Computed values

Co16GeSi15 in Fm-3m, (110) surface
functional: DFT-r2SCAN
E_surf: 1.00 J/m²

HoSe₂(100) in P4/nmm, top layer HoSe₂, then HoSe₂
functional: DFT-r2SCAN
E_surf: 0.70 J/m²

B₁₂Pa(112̄4) in P6₃/mmc
functional: DFT-r2SCAN
E_surf: 2.49 J/m²

Fe4Co3 in R-3m, (10-14) surface
functional: DFT-r2SCAN
E_surf: 2.77 J/m²